DFT results

| compound | symmetry | theory | result |
|---|---|---|---|
| Mn$_{4}$CoAu | P4$_{2}$/mmc | DFT-r2SCAN | conventional cell volume 346.1 Å³; number of atoms in the cell 24; volume per atom 14.42 Å³ |
| RbNaCdO$_{2}$ | C2/c | DFT-r2SCAN | unit cell volume (20 atoms) 359.2 Å³ |
| ordered V$_{2}$Te$_{0.5}$Se$_{0.5}$ | Imma | r2SCAN+rVV10 | cell volume V (24 atoms) 414.7 Å³ |
| SrAu2Sn2 | P4/nmm | DFT-r2SCAN | cell volume 251.9 Å³; number of formula units Z 2 |
| La$_{3}$ZnAg$_{2}$ | P$\bar{3}$m1 | DFT-PBEsol | cell volume V (6 atoms) 156.5 Å³; volume per atom 26.08 Å³ |
| ordered GaP$_{0.75}$As$_{0.25}$ | Pmm2 | GFN1-xTB (tight binding) | unit cell volume (8 atoms) 182.7 Å³ |
| MgGaAlS$_{3}$Te | P1 | PET-OMat-S (machine-learned potential) | unit cell volume 177.1 Å³; number of formula units Z 1; volume per atom 25.30 Å³ |
| PtSi$_{2}$ | Pnnm | DFT-r2SCAN | cell volume 95.88 Å³; number of formula units Z 2 |
| Sc4GeTe4 | C2/m | r2SCAN+U | volume of the unit cell (Z = 2) 486.2 Å³ |
| Mn2Pd4MgBi | C2/m | DFT-PBEsol | unit cell volume (Z = 2) 256.8 Å³ |
| Pd5GeP | P4/mmm | DFT-r2SCAN | unit cell volume (7 atoms) 104.2 Å³; volume per atom 14.89 Å³ |
| Li | Cmcm | PET-OMat-S (machine-learned potential) | unit-cell volume 80.44 Å³; number of atoms in the cell 4 |
| Cr$_{2}$TiS$_{4}$ | C2/m | DFT-PBEsol | volume of the conventional unit cell (Z = 2) 223.6 Å³; volume per atom 15.97 Å³ |
| C2H4O2SSe | Pc | r2SCAN+D3(BJ) | unit-cell volume (20 atoms) 229.2 Å³ |
| TaMoIr6 | P4/mmm | DFT-r2SCAN | unit cell volume 117.0 Å³; number of formula units Z 1 |
| AgAsO$_{2}$ | C2 | DFT-r2SCAN | cell volume 267.0 Å³; number of formula units Z 4 |
| Sc$_{2}$AlN$_{3}$ | Pmmn | DFT (LDA) | unit cell volume 119.7 Å³; number of atoms in the cell 12 |
| TiOF | P4$_{1}$2$_{1}$2 | DFT-r2SCAN | volume of the conventional unit cell 137.5 Å³; number of formula units Z 4; volume per atom 11.46 Å³ |
| cubic CaZrO$_{3}$ | - | DFT-r2SCAN | cell volume (5 atoms) 69.52 Å³; volume per atom 13.90 Å³ |
| ordered MgS$_{0.25}$Se$_{0.25}$Te$_{0.5}$ | P4mm | DFT (LDA) | volume of the conventional unit cell (8 atoms) 178.2 Å³ |
| Ca4HfAs4 | Cm | DFT-r2SCAN | volume of the conventional unit cell 3725 Å³; number of formula units Z 16 |
| Li$_{13}$ScHf$_{5}$N$_{12}$ | P31m | DFT-r2SCAN | volume of the conventional unit cell 298.5 Å³; number of formula units Z 1 |
| CsRb3Se2 | P-4m2 | PET-OMat-S (machine-learned potential) | unit cell volume 278.7 Å³; number of formula units Z 1 |
| V3Co2Pt | P4/mmm | MACE-MPA-0 (machine-learned potential) | unit-cell volume (6 atoms) 76.29 Å³ |